monoclinic C₆Hf₄Sc₄Sn (space group P2/m) was studied in DFT (r2SCAN), where its magnetic moment equals 0.00 μB/formula unit. DyBi2O4Br (space group P4/mmm) was studied in rSCAN (remark: other calculations of this phase find no net moment), where its total magnetic moment equals 5.00 μB/formula unit. tetragonal Fe₆HfIr (space group P4/mmm) was studied in OFR2 (remark: another spin order may be lower), where its net moment per formula unit equals 14.01 μB. tetragonal O₇RuSr₃Ti (space group I4mm) was studied in DFT (PBEsol) (remark: doubtful), where its net magnetic moment equals 0.39 μB per formula unit. tetragonal AsBi₄FeNa₄ (space group I4/mmm) was studied in DFT (r2SCAN), where its total magnetic moment per formula unit equals 0.00 μB. Within hybrid DFT (HSE06), Y5CuTe4 (space group I4/m) is found to have a total spin moment per formula unit of 0.00 μB. chalcopyrite AgInSe₂ (space group I4̄2d) was studied in r2SCAN+rVV10, where its magnetic moment equals 0.00 μB/formula unit. Within DFT (r2SCAN), CsGaP2 (space group P212121) is found to have a magnetic moment per formula unit of 0.00 μB. GeO₃Zn ilmenite was studied in DFT (r2SCAN), where its magnetic moment equals 0.00 μB per formula unit. orthorhombic IrTa₆W₅ (space group Immm) was studied in DFT (r2SCAN), where its net magnetic moment equals 0.00 μB per formula unit. AgCd (space group Pm-3m) was studied in r2SCAN+rVV10, where its magnetic moment equals 0.00 μB/formula unit. orthorhombic AgTi (space group Pmma) was studied in LAK (remark: another spin order may be lower), where its magnetic moment equals 1.34 μB/formula unit. Within r2SCANh, monoclinic Bi₇Lu₈O₃₂Si (space group C2) (remark: the magnetic order is undecided) is found to have a magnetic moment per formula unit of 1.00 μB. Within hybrid DFT (HSE06), BaAg2SiO4 (space group I-42m) is found to have a net moment of 0.00 μB/formula unit. MgMnTe2 (space group Pna21) was studied in r2SCAN+rVV10, where its total magnetic moment equals 0.00 μB/formula unit. Within DFT (r2SCAN), trigonal NNi₉ (space group P3̄1m) is found to have a total magnetic moment of 0.00 μB per formula unit. Within DFT (r2SCAN), tetragonal Ag₂K₂S₄Ti (space group P4₂/mcm) is found to have a magnetic moment of 0.00 μB per formula unit. orthorhombic GaO₄Sb (space group P2₁2₁2) was studied in r2SCAN+rVV10, where its total spin moment equals 0.00 μB per formula unit. Within DFT (r2SCAN), monoclinic ScSe₂Te₂Y (space group C2/c) is found to have a magnetic moment of 0.00 μB/formula unit. Within r2SCAN+rVV10, zircon-type AsO₄Sc (space group I4₁/amd) is found to have a total magnetic moment per formula unit of 0.00 μB. monoclinic BaMn₂O₁₄Si₄Sr₂ (space group C2) was studied in DFT (PBEsol), where its total magnetic moment equals 8.00 μB/formula unit. Within r2SCANh, trigonal Mg₅N₁₂SrZn₁₂ (space group P3̄1m) is found to have a magnetic moment of 0.00 μB per formula unit. monoclinic Pt₅Si₃Ta₄ (space group Pm) was studied in DFT (PBE), where its net magnetic moment equals 0.00 μB per formula unit. Heusler Pd₂ScSn was studied in r2SCAN+rVV10, where its total magnetic moment equals 0.00 μB per formula unit.